Calculated properties

With TM, we obtain for Ba3HfTi2P6 (C2/m) a conventional cell volume (24 atoms) of 547.0 Å³ and a volume per atom of 22.79 Å³.
With r2SCAN meta-GGA, we obtain for ScUO₄ (P2/c) a conventional cell volume of 154.2 Å³ and a number of formula units Z of 2.
Calculations on hcp Co (P63/mmc) with SevenNet-l3i5 (machine-learned potential) yield a conventional cell volume (2 atoms) of 21.62 Å³.
With r2SCAN meta-GGA, we obtain for Sc₃GeSe₂ (C2/m) a conventional cell volume (24 atoms) of 496.8 Å³.
With DFT-LDA, we obtain for Ti₄AlPbC₂ (P6̄m2) a conventional cell volume of 111.4 Å³, a number of atoms in the cell of 8 and a volume per atom of 13.92 Å³.
Calculations on AlNbO4 (Cmmm) with DFT (PBEsol) yield a conventional cell volume (Z = 2) of 123.6 Å³ and a volume per atom of 10.30 Å³.
Calculations on ordered FeS₀.₅Se₀.₅ (P4mm) with DFT-LDA yield a conventional cell volume of 62.92 Å³ and a number of atoms in the cell of 4.
Calculations on Zr₆N₅O (C2/m) with r2SCAN meta-GGA yield a conventional cell volume (24 atoms) of 290.1 Å³.
With LAK, we obtain for L12 FePd₃ a conventional cell volume (Z = 1) of 61.76 Å³ and a volume per atom of 15.44 Å³.
With r2SCAN+rVV10, we obtain for germanium monosulfide (GeS) (Cmc2₁) a conventional cell volume of 164.4 Å³ and a number of formula units Z of 4.
With r2SCAN meta-GGA, we obtain for Ag₂BeGeS₄ (I4̄) a conventional cell volume (Z = 2) of 316.2 Å³ and a volume per atom of 19.76 Å³.
Calculations on IrCd₂ (Fm3̄m) with DFT (PBEsol) (remark: doubtful: two programs disagree under PBEsol) yield a conventional cell volume of 247.3 Å³ and a number of formula units Z of 4.